At the r2SCAN meta-GGA level, Pt3In2Sb (space group Cmcm) shows a ħω_p (intraband, unscreened) of 5.56 eV, a lowest of the three principal unscreened plasma energies of 4.96 eV, a lowest volume plasmon energy E_p of 13.36 eV, a Q_LSP (−ε′/ε″) at 633 nm of 0.54, a total solar absorptance of an opaque surface of 35 % and a luminous transmittance of a 10 nm thick film of 36 %.
At the r2SCAN meta-GGA level, the point defect Zn_Al (site 1 of 3) in Al3Ga3P5Sb (space group P3m1) (1 in every 9 substituted) shows a substitutional energy of 0.35 eV.
According to r2SCAN meta-GGA, the point defect Ga_B in Rh3MgB (space group Pm-3m) (Ga doping level: 25%) has an electronic DOS in a window of about ±0.4 eV centered on the Fermi energy of 0.724 states/eV per atom.
At the r2SCAN meta-GGA level, Ru5CrTa6 (space group Cmmm) shows an EFG tensor eigenvalue V_zz for Cr of 0.21 ×10²¹ V/m², a (V_xx − V_yy)/V_zz at the Cr site of 0.28, a Cr NQCC (absolute value) of 0.778 MHz and a Cr NQR frequency ν_NQR (highest line) of 0.394 MHz.
According to r2SCAN with HSE06 band edges, the point defect B_As in cristobalite-type BAsO4 (space group I-4) (remark: further charges may be stable) has a number of unpaired electrons in the 0 charge state of 2, a number of unpaired electrons in the -1 charge state of 1 and a number of unpaired electrons in the -2 charge state of 0.00.
At the r2SCAN meta-GGA level, SrPtIrO6 (space group P312) shows an rms atomic displacement of strontium per Cartesian direction at 298 K of 0.089 Å, an rms atomic displacement of platinum per Cartesian direction at 298 K of 0.069 Å, an rms atomic displacement of iridium per Cartesian direction at 298 K of 0.070 Å and an rms atomic displacement of oxygen per Cartesian direction at 298 K of 0.094 Å.
According to r2SCAN+rVV10, MgWO4(010) with a Pd(111) overlayer (remark: this method failed a lab check: a work of adhesion's change between two substrates) has an interfacial work of separation of 0.86 J m⁻², an adhesion energy W_ad (capped at twice the metal's surface energy) of 0.86 J m⁻² and a contact angle θ of 123 deg.
According to r2SCAN+SOC, Hf3FeN (space group Cmcm) has a Fe orbital moment for magnetization along the c axis of 0.039 Bohr magnetons and a Fe orbital magnetic moment (spin quantization axis along a) of 0.052 Bohr magnetons.
At the r2SCAN meta-GGA level, a Schottky pair in SrS (rock-salt) (remark: not checked against measurements) shows a formation energy for well-separated, fully charged defects of 5.54 eV.
At the r2SCAN meta-GGA level, Sb-121 Moessbauer spectrometry of Ni2LaSbAs (space group P4/nmm) shows an isomer shift (IS) at the Sb site relative to InSb of 2.14 mm/s, a quadrupolar coupling constant at the Sb nucleus of -1.63 mm/s, an EFG tensor eigenvalue V_zz for Sb of 3.71 ×10²¹ V/m² and a (V_xx − V_yy)/V_zz at the Sb site of 0.00.
At the HSE06 hybrid DFT level, Mg2Ca2Sr2Sb2AsP (space group Cm) shows a calculated band gap of 1.34 eV.
According to r2SCAN meta-GGA, Ag4Au3Mg2 (space group C2/m) has a shortest Au–X distance (X in the first shell) of 2.821 Å and a longest Au bond length in the first coordination shell of 2.986 Å.
At the r2SCAN+rVV10 level, Ta2Ba3S8 (space group P2/m) shows a bulk modulus of 48 GPa.
According to r2SCAN meta-GGA, Zn17Ca2 (space group R-3m) (remark: metallic, and in good metals electrons carry most of the heat) has a K/G of 1.69, a longitudinal sound velocity v_L of 4.66 km s⁻¹, a shear wave velocity of 2.68 km s⁻¹, a v_m of 2.97 km s⁻¹, a Debye temperature (Θ_D) of 353 K and a κ_min of 0.88 W m⁻¹ K⁻¹.
At the r2SCAN meta-GGA level, Ga10AuLa2 (space group I4/mmm) shows a calculated electronic band gap E_g with SOC included of 0.00 eV.
According to r2SCAN meta-GGA, Ga3PtMg2 (space group P6_3/mmc) has a shear modulus of 43.6 GPa, a Young modulus of 114 GPa, a Poisson coefficient of 0.31, a mass per unit volume of 7.53 g/cm³, a bulk modulus of 100 GPa and an elastic anisotropy (universal index) of 0.24.